DFT results

When TiNi4Al3 (P4/mmm, tetragonal) is calculated with DFT-r2SCAN, the Drude plasma energy ħΩ_p is 4.92 eV, the rms band velocity at the Fermi level is 4.62 ×10⁵ m/s, the product of electrical resistivity ρ and carrier mean free path λ is 9.60 ×10⁻¹⁶ Ω m², the min. plasma freq. is 4.70 eV, the Drude plasma energy (maximum over directions) is 5.02 eV and the product of resistivity and electron mean free path along the most favourable axis is 9.48 ×10⁻¹⁶ Ω m².